Simulation summary

- orthorhombic NaIn(TeO3)2 (Pbca, No. 61): rVV10 conventional cell volume 1242 Å³, number of atoms in the cell 80
- rhombohedral BaMgSeTe (R3m, No. 160): DFT (PBEsol) conventional cell volume (hexagonal axes, Z = 3) 361.6 Å³
- delafossite palladium cobaltate (R-3m, No. 166): DFT (r2SCAN) unit cell volume (hexagonal axes) 122.9 Å³, number of formula units Z 3
- MgSiSb2 (I-42d): DFT (r2SCAN) unit-cell volume 483.4 Å³, number of atoms in the cell 16
- rhombohedral Ni16MnSn15O48 (R3, No. 146): r²SCAN+U volume of the unit cell (hexagonal axes, 240 atoms) 2654 Å³
- KLaSi (Pmmn): DFT (r2SCAN) unit cell volume 3039 Å³, number of atoms in the cell 72
- tetragonal La2CrRu3P4 (P-4m2, No. 115): DFT (PBEsol) unit cell volume 164.8 Å³, number of atoms in the cell 10, volume per atom 16.48 Å³
- monoclinic Sr3MgIn3 (C2/m, No. 12): DFT (r2SCAN) unit cell volume 953.7 Å³, number of atoms in the cell 28
- 2H-zinc(II) selenide: DFT (PBE) unit cell volume (4 atoms) 94.25 Å³
- monoclinic Mo2TiN3 (P2/m, No. 10): DFT (PBEsol) unit cell volume (Z = 2) 117.1 Å³, volume per atom 9.760 Å³
- orthorhombic HfSnSe4 (Cmmm, No. 65): DFT (PBE) cell volume (Z = 2) 329.8 Å³
- Hf2Au (I4/mmm): DFT (r2SCAN) unit cell volume (6 atoms) 121.1 Å³
- BaAu3In3 (Pmmn): r²SCAN+rVV10 cell volume (Z = 2) 332.4 Å³
- orthorhombic Sc3BiTe2 (Immm, No. 71): PET-OMat-S (machine-learned potential) volume of the conventional unit cell 314.9 Å³, number of formula units Z 2
- orthorhombic MnFe2Co4Ni5 (Pmm2, No. 25): DFT (PBE) conventional cell volume (12 atoms) 134.0 Å³
- NbWGe2Si2 (C2/m): DFT (PBEsol) cell volume (Z = 2) 175.6 Å³
- orthorhombic TiWSi4 (F222, No. 22): PET-MAD-S 1.6 (machine-learned potential) unit cell volume 323.9 Å³, number of atoms in the cell 24, volume per atom 13.50 Å³
- PbTiO2S (Amm2): CHGNet 0.3.0 (machine-learned potential) cell volume V 168.4 Å³, number of formula units Z 2
- tetragonal barium thiocyanate (I4cm, No. 108): DFT (r2SCAN) cell volume (28 atoms) 629.2 Å³
- FeTaSe3 (C2/m): r²SCAN+rVV10 unit cell volume (20 atoms) 450.2 Å³, volume per atom 22.51 Å³
- tetragonal Ta2V (P4/mmm, No. 123): hybrid DFT (HSE06) unit cell volume (6 atoms) 99.03 Å³
- orthorhombic Cs2O3(ClO4) (Imm2, No. 44): DFT (r2SCAN) volume of the conventional unit cell 385.4 Å³, number of formula units Z 2
- rhombohedral silver chromium disulfide (R3m, No. 160): DFT (PBE) cell volume V (hexagonal axes) 222.1 Å³, number of atoms in the cell 12
- tetragonal Mn5Sc2S8 (I-4m2, No. 119): DFT (r2SCAN) unit cell volume (30 atoms) 687.0 Å³